* brannerite-type V₂MgO₆: revPBE+D3 computed Eg^dir 2.66 eV
* C₁₃H₁₅N₃O₂S (space group P-1, No. 2): HSE06 computed Eg^dir 5.29 eV, computed band gap with SOC 5.23 eV
* Li6Hf2O7 (space group C2/c): HSE06 computed Eg^dir 5.94 eV, computed band gap with SOC 5.92 eV, computed SOC-corrected minimum direct gap 5.92 eV
* RuO₂ (space group P4₂/mnm, No. 136): PBE0 computed Eg^dir 1.50 eV
* AcH₃F₆ (space group R3m, No. 160): r2SCAN computed Eg^dir 8.10 eV, computed band gap with SOC 8.11 eV
* VNiF₄ (space group Pmna, No. 53): r2SCAN+U computed Eg^dir 0.18 eV
* WMnCa₂O₆ (space group R3, No. 146): HSE06 computed Eg^dir 3.34 eV, computed band gap with SOC 3.17 eV
* C14H10O2N2Cl2 (space group P-1): HSE06 computed Eg^dir 2.72 eV, computed band gap with SOC 2.60 eV
* C₂₀H₁₅NO (space group P-1, No. 2): HSE06 computed Eg^dir 2.82 eV, computed band gap with SOC 2.82 eV
* Ag2GaBSe4 (space group I-4): HSE06 computed Eg^dir 1.93 eV
* Ti₃Ba₄O₁₀ (space group Fmm2, No. 42): r2SCANh computed Eg^dir 3.86 eV, computed band gap with SOC 3.62 eV, ρ 6.00 g/cc, energy relative to competing phases 3 meV per atom
* CsKCuCl4 (space group P21/m): HSE06 computed Eg^dir 2.47 eV
* CaFe4(PO4)4 (space group P1): HSE06 computed Eg^dir 1.84 eV
* LaB₃O₆ (space group R-3c, No. 167): HSE06 computed Eg^dir 7.28 eV
* sillenite Bi₁₂GeO₂₀, geometry optimized with r2SCAN: LAK computed Eg^dir 3.40 eV
* AuFrBr₂Cl (space group I4/mmm, No. 139): r2SCAN+rVV10 computed Eg^dir 0.54 eV, computed band gap with SOC 0.48 eV, computed SOC-corrected minimum direct gap 0.50 eV